As₂BaCu₄ in R-3m, positive charge carriers (holes) / r²SCAN + spin-orbit coupling (remark: The undoped crystal's own electrons and holes change the coefficient by 10 μV/K or more up to 10²¹ per cm³ at 300 K, up to 10²¹ at 600 K and up to 10²¹ at 900 K, and the second set's often at heavier doping and lower temperature too. Those values, of which some even have their sign reversed, hang on the overlap, and on giving electrons and holes the same relaxation time. r2SCAN can close a real gap) / thermopower at 300 K for a doping level of 1e+18 cm⁻³ -5 μV/K / thermopower at 300 K for a doping level of 1e+19 cm⁻³ -5 μV/K / thermopower at 300 K for a doping level of 1e+20 cm⁻³ -4 μV/K
AgBO₄Zn₂ in I-42m, electrons in the conduction band / HSE06 + spin-orbit coupling / thermopower at 300 K for a doping level of 1e+18 cm⁻³ -351 μV/K / thermopower at 300 K for a doping level of 1e+19 cm⁻³ -166 μV/K / thermopower at 300 K for a doping level of 1e+20 cm⁻³ -47 μV/K
RbErS2 in R-3m, holes / r²SCAN + spin-orbit coupling / thermopower at 300 K for a doping level of 1e+18 cm⁻³ 502 μV/K / thermopower at 300 K for a doping level of 1e+19 cm⁻³ 310 μV/K / thermopower at 300 K for a doping level of 1e+20 cm⁻³ 154 μV/K / thermopower at 300 K for a doping level of 1e+21 cm⁻³ 47 μV/K
Sc2TiO5 in Cmc21, holes / r²SCAN + spin-orbit coupling / thermopower at 300 K for a doping level of 1e+18 cm⁻³ 628 μV/K / thermopower at 300 K for a doping level of 1e+19 cm⁻³ 431 μV/K / thermopower at 300 K for a doping level of 1e+20 cm⁻³ 243 μV/K / thermopower at 300 K for a doping level of 1e+21 cm⁻³ 100 μV/K
CaTiWO6 in P-31c, holes / HSE06 + spin-orbit coupling / thermopower at 300 K for a doping level of 1e+18 cm⁻³ 736 μV/K / thermopower at 300 K for a doping level of 1e+19 cm⁻³ 538 μV/K / thermopower at 300 K for a doping level of 1e+20 cm⁻³ 341 μV/K / thermopower at 300 K for a doping level of 1e+21 cm⁻³ 153 μV/K
Ca₃Ga₂N₄ in C2/c, positive charge carriers (holes) / HSE06 + spin-orbit coupling / thermopower at 300 K for a doping level of 1e+18 cm⁻³ 475 μV/K / thermopower at 300 K for a doping level of 1e+19 cm⁻³ 281 μV/K / thermopower at 300 K for a doping level of 1e+20 cm⁻³ 116 μV/K / thermopower at 300 K for a doping level of 1e+21 cm⁻³ 48 μV/K
Sb₂Te₅ in C2/m, positive charge carriers (holes) / HSE06 + spin-orbit coupling / thermopower at 300 K for a doping level of 1e+18 cm⁻³ 425 μV/K / thermopower at 300 K for a doping level of 1e+19 cm⁻³ 232 μV/K / thermopower at 300 K for a doping level of 1e+20 cm⁻³ 81 μV/K
Al2SiSe in I-42d, electrons / r²SCAN + spin-orbit coupling / thermopower at 300 K for a doping level of 1e+18 cm⁻³ -439 μV/K / thermopower at 300 K for a doping level of 1e+19 cm⁻³ -249 μV/K / thermopower at 300 K for a doping level of 1e+20 cm⁻³ -102 μV/K / thermopower at 300 K for a doping level of 1e+21 cm⁻³ -28 μV/K
ZnBeS2 in Cm, electrons / r²SCAN + spin-orbit coupling / thermopower at 300 K for a doping level of 1e+18 cm⁻³ -466 μV/K / thermopower at 300 K for a doping level of 1e+19 cm⁻³ -273 μV/K / thermopower at 300 K for a doping level of 1e+20 cm⁻³ -117 μV/K / thermopower at 300 K for a doping level of 1e+21 cm⁻³ -30 μV/K
BaS₂Sn in P2₁/c, positive charge carriers (holes) / HSE06 + spin-orbit coupling / thermopower at 300 K for a doping level of 1e+18 cm⁻³ 465 μV/K / thermopower at 300 K for a doping level of 1e+19 cm⁻³ 271 μV/K / thermopower at 300 K for a doping level of 1e+20 cm⁻³ 112 μV/K / thermopower at 300 K for a doping level of 1e+21 cm⁻³ 47 μV/K
AsBSi₂ in I-42d, positive charge carriers (holes) / HSE06 + spin-orbit coupling / thermopower at 300 K for a doping level of 1e+18 cm⁻³ 440 μV/K / thermopower at 300 K for a doping level of 1e+19 cm⁻³ 258 μV/K / thermopower at 300 K for a doping level of 1e+20 cm⁻³ 119 μV/K / thermopower at 300 K for a doping level of 1e+21 cm⁻³ 41 μV/K
cubic strontium magnesium tungstate, electrons in the conduction band / r²SCAN + spin-orbit coupling / thermopower at 300 K for a doping level of 1e+18 cm⁻³ -716 μV/K / thermopower at 300 K for a doping level of 1e+19 cm⁻³ -518 μV/K / thermopower at 300 K for a doping level of 1e+20 cm⁻³ -321 μV/K / thermopower at 300 K for a doping level of 1e+21 cm⁻³ -132 μV/K
hafnium nitride iodide (HfNI) in R-3m, electrons in the conduction band / HSE06 + spin-orbit coupling / thermopower at 300 K for a doping level of 1e+18 cm⁻³ -589 μV/K / thermopower at 300 K for a doping level of 1e+19 cm⁻³ -391 μV/K / thermopower at 300 K for a doping level of 1e+20 cm⁻³ -193 μV/K / thermopower at 300 K for a doping level of 1e+21 cm⁻³ -35 μV/K
O₂₀Sn₉Ti in C2/m, positive charge carriers (holes) / r²SCAN + spin-orbit coupling / thermopower at 300 K for a doping level of 1e+18 cm⁻³ 550 μV/K / thermopower at 300 K for a doping level of 1e+19 cm⁻³ 353 μV/K / thermopower at 300 K for a doping level of 1e+20 cm⁻³ 169 μV/K / thermopower at 300 K for a doping level of 1e+21 cm⁻³ 47 μV/K
B1 calcium oxide, positive charge carriers (holes) / r²SCAN + spin-orbit coupling / thermopower at 300 K for a doping level of 1e+18 cm⁻³ 645 μV/K / thermopower at 300 K for a doping level of 1e+19 cm⁻³ 448 μV/K / thermopower at 300 K for a doping level of 1e+20 cm⁻³ 259 μV/K / thermopower at 300 K for a doping level of 1e+21 cm⁻³ 103 μV/K
Ag3MoO3F3 in R3, electrons / HSE06 + spin-orbit coupling / thermopower at 300 K for a doping level of 1e+18 cm⁻³ -611 μV/K / thermopower at 300 K for a doping level of 1e+19 cm⁻³ -413 μV/K / thermopower at 300 K for a doping level of 1e+20 cm⁻³ -218 μV/K / thermopower at 300 K for a doping level of 1e+21 cm⁻³ -51 μV/K